{"compound": "osmium monosilicide (110) covered by scandium oxide (110)", "method": "r2SCAN+rVV10", "work of separation (WoS) [J/m2]": 2.02, "shortest nearest-neighbor distance across the interface [Å]": 1.66, "interfacial dipole [eV]": -2.94}
{"compound": "yttrium orthosilicate (10-1) covered by tungsten carbide (10-10)", "method": "r2SCAN+rVV10", "remark": "this method failed a lab check: work of separation", "work of separation (WoS) [J/m2]": 0.94}
{"compound": "tellurium dioxide (100) covered by RbLuSe2 (11-20)", "method": "r2SCAN+rVV10", "work of separation (WoS) [J/m2]": 0.73, "shortest nearest-neighbor distance across the interface [Å]": 2.12, "interfacial dipole [eV]": -0.02}
{"compound": "Ni3Sn4 (001) covered by thorium monophosphide (100), lattice match 2", "method": "r2SCAN+rVV10", "work of separation (WoS) [J/m2]": 1.90, "shortest nearest-neighbor distance across the interface [Å]": 2.31, "Φ(film) − Φ(substrate) [eV]": -1.55}
{"compound": "aluminum nitride (11-20) covered by ZrRu (100), lattice match 2", "method": "r2SCAN+rVV10", "remark": "this method failed a lab check: work of separation", "work of separation (WoS) [J/m2]": 2.46}
{"compound": "Rh(111) on Hf-ended SrHfO3(010) (orthorhombic perovskite structure)", "method": "r2SCAN+rVV10", "remark": "this method failed a lab check: a work of adhesion's change between two substrates", "interfacial cleavage energy [J/m2]": 1.66, "adhesion work (no more than twice the surface energy of the metal) [J/m2]": 1.66, "contact angle θ [deg]": 112}
{"compound": "indium antimonide (111)A covered by tungsten disulfide (0001)", "method": "r2SCAN+rVV10", "work of separation (WoS) [J/m2]": 0.330, "shortest nearest-neighbor distance across the interface [Å]": 3.33}
{"compound": "strontium oxide (100) covered by dinickel germanide (100)", "method": "r2SCAN+rVV10", "remark": "this method failed a lab check: work of separation", "work of separation (WoS) [J/m2]": 1.46}
{"compound": "platinum (110) covered by PtCoO2 (01-12), lattice match 3", "method": "r2SCAN+rVV10", "work of separation (WoS) [J/m2]": 2.60, "shortest nearest-neighbor distance across the interface [Å]": 2.06, "Φ(film) − Φ(substrate) [eV]": -0.169}
{"compound": "Tl(0001) on S-ended Ti2SC(0001) (211 MAX structure)", "method": "r2SCAN+rVV10", "interfacial cleavage energy [J/m2]": 1.09, "adhesion work (no more than twice the surface energy of the metal) [J/m2]": 0.938, "contact angle θ [deg]": 0, "interfacial spacing d [Å]": 2.55}
{"compound": "CdZnTe2 (112) [zincblende (110)] covered by YZn (110)", "method": "r2SCAN+rVV10", "remark": "this method failed a lab check: work of separation", "work of separation (WoS) [J/m2]": 1.55}
{"compound": "molybdenum diselenide (0001) covered by praseodymium oxyiodide (001)", "method": "r2SCAN+rVV10", "work of separation (WoS) [J/m2]": 0.254, "shortest nearest-neighbor distance across the interface [Å]": 3.87, "interfacial dipole [eV]": -0.119}